Computed values

* MgLaCuAs2 [P3m1]: GGA-PBEsol unit cell volume 108.9 Å³, number of formula units Z 1, volume per atom 21.79 Å³
* C18H46Cl2N2O2Si2 [P-1]: r²SCAN+rVV10 cell volume (Z = 1) 620.6 Å³, volume per atom 8.620 Å³
* Ba4CaZr5O15 [Cmmm, no. 65]: r²SCAN unit cell volume 734.0 Å³, number of formula units Z 2
* Ca2Lu5As5 [I4/mmm, no. 139]: r²SCAN cell volume V 637.0 Å³, number of formula units Z 2
* Tl2ZrSnS4 [C2/c, no. 15]: r²SCAN unit cell volume 811.2 Å³, number of formula units Z 4
* boehmite (HAlO2) [Cmc21, no. 36]: PBE+D3(BJ) volume of the conventional unit cell (16 atoms) 127.5 Å³, volume per atom 7.966 Å³
* TlCu15Mo8O32 [C2]: r²SCANh volume of the conventional unit cell 1575 Å³, number of formula units Z 2
* SrHg2Ge2 [I4/mmm, no. 139]: r²SCAN unit cell volume 246.0 Å³, number of atoms in the cell 10
* Na4Pd3O8 [R-3m, no. 166]: r²SCAN cell volume (hexagonal axes) 552.1 Å³, number of formula units Z 3
* cryolite-type Na3CrF6: r²SCAN+U volume of the conventional unit cell (Z = 2) 242.8 Å³
* TaS3 [P21/m, no. 11]: r²SCAN+rVV10 volume of the unit cell 144.4 Å³, number of formula units Z 2, volume per atom 18.05 Å³
* Ti2AlN [P63/mmc]: GGA-PBE unit cell volume (Z = 2) 105.8 Å³
* K2RuN2 [I4/mmm]: GGA-PBE unit cell volume 220.8 Å³, number of formula units Z 2
* GeTa2O6 [Cc, no. 9]: r²SCAN unit-cell volume (36 atoms) 461.2 Å³, volume per atom 12.81 Å³
* ZrNi5 [P63mc]: r²SCAN unit cell volume (Z = 2) 147.2 Å³
* YB3O6 [C2/c, no. 15]: r²SCAN unit cell volume (80 atoms) 777.6 Å³
* Mn2GeSe4 [Cmmm, no. 65]: HSE06 (remark: not the ground state) unit cell volume (14 atoms) 313.6 Å³
* LaCuPb [P63mc, no. 186]: r²SCAN volume of the conventional unit cell (6 atoms) 152.7 Å³
* MoAlN2 [P3m1, no. 156]: LDA volume of the conventional unit cell (Z = 1) 43.47 Å³
* LaHgS2 [Pmma, no. 51]: HISS cell volume (8 atoms) 203.4 Å³
* Na3B5O9 [C2, no. 5]: r²SCAN unit cell volume (Z = 2) 383.9 Å³, volume per atom 11.29 Å³
* MgScNi [I4mm, no. 107]: LDA unit-cell volume (6 atoms) 101.4 Å³, volume per atom 16.89 Å³
* Na2Lu2SO3 [C2]: PET-OMAD-S+D3(BJ) (machine-learned potential) (remark: doubtful: the cell's symmetry or starting geometry may have kept it from a lower structure) cell volume V (Z = 2) 234.0 Å³
* Ba3LuYS6 [R-3c]: r²SCAN+rVV10 conventional cell volume (hexagonal axes, Z = 6) 1781 Å³, volume per atom 26.98 Å³